Simulation summary

According to r²SCAN, W₂TaMo₃ (P4mm) (using the Ti₂TaMo₃ cell parameters) has a ρ_0 × λ (∥ c) of 9.247 10⁻¹⁶ Ω m².